First-principles data

theta-Al2O3 in C2/m was studied in r²SCAN, where its unit cell volume (20 atoms) equals 187.0 Å³.